DFT results

r²SCAN gives Zn2Sc2O5 (R3m) a max. longitudinal piezo coefficient e of 0.16 C/m2, a maximum d_33 over all directions of 0.9 pC/N, a largest shear component of the piezoelectric strain tensor of 1.3 pC/N, an absolute value of the hydrostatic piezoelectric modulus d_h of 0.1 pC/N, a longitudinal piezoelectric g constant maximised over direction of 6.7 mV m/N and a largest electromechanical coupling k_t² of 0.1 %. r2SCAN + spin-orbit coupling gives Rb2Se2O7 (C2/c) a spin splitting ΔE_VB of 0.00 meV, a linear spin-splitting coefficient for holes of 0.00 eV Å, a conduction band spin-splitting energy of 0.00 meV and a k-linear conduction-band spin-splitting coefficient of 0.00 eV Å. r²SCAN gives strontium chromium rhenium oxide (Sr2CrReO6) (Fm-3m) a N(E_F) including spin-orbit coupling of 0.26 per eV per atom. r2SCAN+rVV10 predicts that Rb4(O2)2Cl (P2/m) has an O–O nearest-neighbor distance of 1.33 Å, a shortest Rb–O distance of 2.61 Å and a shortest Rb–Cl distance of 3.09 Å. r2SCAN+rVV10 with HSE06 band edges gives the Ti3Al(0001)/TlInSe2(110) interface (remark: this method failed a lab check: a barrier's change between two metals on one substrate) a Schottky barrier Φ_p of 0.43 eV. r2SCAN shifted to the HSE06 gap gives TlPO4·H2O (P-1) a n(0) of 1.79, an ε_inf of 3.20, an index of refraction at 589 nm of 1.82, a long-wavelength birefringence of 0.035, a 589 nm birefringence of 0.044 and an Abbe value of 30. r2SCAN with HSE06 band edges predicts that O vacancy in Mg3TeO6 (R3) (site 9b at 0.05 0.37 0.28, in the growth that favours it most) (remark: further charges may be stable) has a defect formation energy E^f for a mid-gap Fermi level of 2.13 eV. r²SCAN gives the (0 1 0) facet of ytterbium chromite (YbCrO3) (Pnma) (terminated by O over Cr and, on the other side, terminated by YbO over O) an average surface formation energy of 1.75 J/m2 and a tensile surface stress averaged over both faces and all in-plane directions of 0.8 N/m. r2SCAN with hybrid band edges gives a-B0.8Sc0.2O1.5/GaAs (remark: a learned potential made the glass; this method failed its lab check) a CBO (barrier for electrons) of 3.597 eV and a VBO (barrier for holes) of 3.955 eV. r²SCAN gives Sc2TeS2 (Fddd) a magnetic moment per atom of 0.00 μB/atom. r2SCAN+rVV10 predicts that CdHCl3 (P2_1/m) has an electron effective mass for density of states calculations of 0.43 mₑ, a N_C (300 K) of 7.1e+18 cm⁻³, an energy separation to the next conduction band of 0.59 eV, a hole effective mass of 1.8 mₑ, a hole density-of-states effective mass of 3.0 mₑ and a VB effective density of states at 300 K of 1.3e+20 cm⁻³. vdW-DF2 predicts that BiAt3 (R-3) has a shear modulus (VRH average) of 4.83 GPa, a VRH Young's modulus of 12.42 GPa, a C11 of 18.48 GPa, a C12 of 6.49 GPa and a C13 of 5.66 GPa. PBEsol gives Sr2Bi3 (C2/m) a cell parameter a of 9.130 Å, a unit cell dimension b of 9.522 Å, a unit-cell edge length c of 4.560 Å, a calculated density of 7.744 g/cm^3, a mean nearest-neighbor separation of 3.335 Å and a mean separation ⟨d⟩ between strontium and its 8 closest neighbors of 3.508 Å. r2SCAN with HSE06 band edges predicts that Cd vacancy in Cd2BeO3 (Cmc21) has a zero-phonon line (ZPL) for electron capture at q = -1 of 0.79 eV, a lattice reorganization energy λ (e⁻ capture, initial q = -1) of 0.79 eV, a mean phonon energy E_ph for capture of an electron by the -1 charge state of 76 meV, a S (Huang–Rhys, lower bound) for e⁻ capture at q = -1 of 10.3 and a classical barrier for nonradiative electron capture in the -1 charge state of 0.00 eV. PET-OMat-S (machine-learned potential) gives Hf2Mn2N (Cmmm) (lattice fixed to that of Hf2Ti2N) a bulk elastic modulus of 77 GPa. r²SCAN gives lithium trivanadate (LiV3O8) (P2_1/m) a mean net atomic charge of Li from Bader analysis of 0.93 e, a mean net atomic charge of V from Bader analysis of 2.32 e and a mean net atomic charge of O from Bader analysis of -0.98 e. r²SCAN predicts that SrPtZn2Ga (Imm2) has an unscreened Drude plasma energy of 5.48 eV, an unscreened plasma energy (minimum over polarisation directions) of 4.69 eV, a lowest plasmon energy ħω_pl of 11.78 eV, a plasmonic FOM (−Re ε/Im ε) at 633 nm of 0.80, a solar-weighted absorptance of an optically thick sample of 31 % and a daylight transmittance of a 10 nm film of 36 %. r²SCAN gives Ca2SeS (R-3m) a VB1–VB2 splitting of 0.00 eV. HSE06 predicts that NbNiPt (C2/c) has a lowest ω_opt(Γ) (< 0 if imaginary) of 92.36 1/cm. MS2 predicts that MgLaPd2Ge (I-4m2) has a formation energy of -0.71 eV/atom. HSE06 + spin-orbit coupling predicts that electron transport in ordered Hf0.5Ti0.5O2 (Cmmm) has a thermoelectric power (TEP) at 300 K with doping of 1e+18 per cubic centimetre of -590 μV/K, a thermoelectric power (TEP) at 300 K with doping of 1e+19 per cubic centimetre of -396 μV/K, a thermoelectric power (TEP) at 300 K with doping of 1e+20 per cubic centimetre of -227 μV/K and a thermoelectric power (TEP) at 300 K with doping of 1e+21 per cubic centimetre of -106 μV/K. r²SCAN gives Nb2PtLi3 (Pmm2) a calculated density of 6.918 g/cm^3, a mean nearest-neighbor separation of 2.632 Å, a cell parameter a of 2.687 Å, a unit cell dimension b of 4.209 Å, a unit-cell edge length c of 8.527 Å and an average of the 12 shortest interatomic distances from the Li site of 2.850 Å. r2SCAN+rVV10 gives Mg2TeS (R3m) a ΔE_hull of 97 meV atom⁻¹, a cohesive energy of 3.57 eV/atom, a calculated density of 3.14 g/cm^3 and a heat of formation with spin-orbit effects included of -1.262 eV/atom. r²SCAN predicts that Ta2BP (P63/mmc) has an electric field gradient (EFG) V_zz at tantalum nuclei of -5.66 ×10²¹ V/m², an EFG asymmetry (Ta) of 0.00, an absolute value of the nuclear quadrupole coupling constant of tantalum of 434 MHz, a highest-frequency Ta NQR line of 93.0 MHz, an electric field gradient (EFG) V_zz at boron nuclei of 0.21 ×10²¹ V/m² and an EFG asymmetry (B) of 0.00.